Computed values

When LiSm2FeO6 in P21/c is calculated with Boltzmann equation in r2SCAN (remark: without scattering by spins), the ratio of the best direction's lattice thermal conductivity to the worst's at 300 K by the Boltzmann equation in r2SCAN is 1.68, the lattice thermal conductivity in its worst direction at 300 K by the Boltzmann equation in r2SCAN is 3.41 W/(m K) and the mean lattice thermal conductivity in r2SCAN at 300 K is 4.57 W/(m K).